monoclinic Rb₄AsBr₃ (space group P2₁) by r2SCAN+rVV10 -> volume of the conventional unit cell (Z = 4) 1235 Å³
orthorhombic intermetallic FeNi₄ (space group Immm) by DFT (LDA) -> volume of the conventional unit cell (Z = 2) 101.8 Å³
Y2ThPt (space group Pnma) by DFT (r2SCAN) -> volume of the conventional unit cell 462.1 Å³, number of atoms in the cell 16, volume per atom 28.88 Å³
rhombohedral MgZn₄Te₅ (magnesium zinc telluride) (space group R3̄m) by SevenNet-0 (machine-learned potential) -> volume of the conventional unit cell (hexagonal axes) 737.8 Å³, number of formula units Z 3, volume per atom 24.59 Å³
tetragonal intermetallic CoCuAl₃ (space group P4/nmm) by DFT (r2SCAN) -> volume of the conventional unit cell (10 atoms) 139.5 Å³
Mn2TaAl (space group Fm-3m) by DFT (PBEsol) -> volume of the conventional unit cell (Z = 4) 208.2 Å³, volume per atom 13.01 Å³
tetragonal intermetallic Sc₂Ir (space group I4/mmm) by DFT (PBE) -> volume of the conventional unit cell 121.8 Å³, number of formula units Z 2
PtInSn (space group P4/nmm) by DFT (r2SCAN) -> volume of the conventional unit cell 133.1 Å³, number of atoms in the cell 6
zincblende CdO by PET-MAD-S 1.6 (machine-learned potential) -> volume of the conventional unit cell 129.9 Å³, number of atoms in the cell 8, volume per atom 16.24 Å³
rhombohedral CdPb₃S₂Se₂ (space group R3̄m) by DFT (PBEsol) -> volume of the conventional unit cell (hexagonal axes, 24 atoms) 608.0 Å³, volume per atom 25.33 Å³
trigonal Ga₂PAs (space group P3m1) by DFT (PBEsol) -> volume of the conventional unit cell 85.40 Å³, number of formula units Z 1
tetragonal SiTa (space group I4̄m2) by DFT (PBE) -> volume of the conventional unit cell (Z = 2) 67.69 Å³
cubic Ba₄GeBr₄ (space group P4̄3m) by SCAN -> volume of the conventional unit cell (Z = 1) 427.9 Å³, volume per atom 47.54 Å³
cubic CaCdSi (calcium cadmium silicide) (space group F4̄3m) by PET-MAD-S 1.6+D3(BJ) (machine-learned potential) -> volume of the conventional unit cell 289.6 Å³, number of formula units Z 4
cubic SnPb₃Se₄ (tin lead selenide) (space group Pm3̄m) by DFT (LDA) -> volume of the conventional unit cell 213.1 Å³, number of atoms in the cell 8, volume per atom 26.64 Å³
monoclinic WSSe (space group Cm) by r2SCAN+D3(BJ) -> volume of the conventional unit cell (Z = 6) 347.6 Å³